Computed values

When Cd3HgSe4 (Amm2) is calculated with HSE06, the unit cell volume is 466.4 Å³, the number of atoms in the cell is 16 and the volume per atom is 29.15 Å³.

When Mn4Ru8SbAs3 (Pm-3m, #221) is calculated with r²SCAN, the cell volume V (16 atoms) is 221.9 Å³.

When Ge9C (R3m, #160) is calculated with SevenNet-l3i5 (machine-learned potential), the unit cell volume (hexagonal axes) is 642.1 Å³ and the number of formula units Z is 3.

We ran r²SCAN on MgInGaO4 (R3m) and found that its unit cell volume (hexagonal axes) is 243.8 Å³, its number of formula units Z is 3 and its volume per atom is 11.61 Å³.